At the HSE06 level, a copper interstitial defect in amorphous Zr–Si–O (16.7 at.% Zr, 16.7 at.% Si and 66.7 at.% O) (⟨…⟩ over sites) (remark: this method missed its lab check; a learned potential made the glass) shows a vertical transition level (-1 → 0) relative to the valence band maximum of 2.21 eV and a vertical charge transition level below the CBM, charge -1 to 0 of 3.36 eV.